Simulation summary

PET-OMAD-S (machine-learned potential) run on Al2AsBi (I-42d, no. 122) finished: unit cell volume = 431.2 Å³, number of formula units Z = 4, volume per atom = 26.95 Å³
DFT-PBEsol run on Ti-Ru-Ta compound TiRu3Ta2 (P-3m1, no. 164) finished: unit cell volume (6 atoms) = 90.32 Å³
SCAN run on Rh-Ga compound RhGa3 (Pm-3m, no. 221) finished: volume of the unit cell = 57.96 Å³, number of formula units Z = 1
rev-vdW-DF2 run on Ba5Sb2Te5F6 (Pm) finished: unit cell volume = 504.2 Å³, number of formula units Z = 1